First-principles data

crystal	space group	method	result
CsCl-type RuSi	-	revPBE	conventional cell volume (2 atoms) 25.68 Å³
MoNb3PbRbO12	Cm	r²SCAN	conventional cell volume 509.4 Å³; number of formula units Z 2; volume per atom 14.15 Å³
Al7Ga2As9	P31m	r2SCAN+rVV10	conventional cell volume 408.2 Å³; number of atoms in the cell 18
Ti2Nd2O5Se2	I4/mmm	r2SCAN+rVV10	conventional cell volume (22 atoms) 359.7 Å³
VS	P-6m2	PET-OMat-S (machine-learned potential)	conventional cell volume 26.63 Å³; number of atoms in the cell 2; volume per atom 13.32 Å³
Al2ZnSeS3	Cm	SevenNet-0 (machine-learned potential)	conventional cell volume 309.6 Å³; number of formula units Z 2; volume per atom 22.12 Å³
AlPt2Ti	Fm-3m	AM05	conventional cell volume (16 atoms) 239.0 Å³
Ni2Ca2O5	P4/mmm	HSE06	conventional cell volume (Z = 1) 98.42 Å³
ScYSeS	Cm	HISS	conventional cell volume (Z = 6) 496.1 Å³
Li3SO4F	P-43m	MS-B86bl	conventional cell volume 95.49 Å³; number of formula units Z 1
beta-SnTe	-	PBE	conventional cell volume (8 atoms) 265.0 Å³
GaAl3N2As2	Amm2	HSE06	conventional cell volume 253.1 Å³; number of formula units Z 2
Sc4SbTeSeS	P2/m	HSE06	conventional cell volume 174.4 Å³; number of formula units Z 1
MoYBa2O6	I4/mmm	r2SCAN+U	conventional cell volume 298.2 Å³; number of formula units Z 2; volume per atom 14.91 Å³
Ni3Zr	P6_3/mmc	PBE	conventional cell volume (Z = 4) 210.9 Å³
MgCa2SiTe	P4/nmm	HSE06	conventional cell volume (10 atoms) 270.9 Å³; volume per atom 27.09 Å³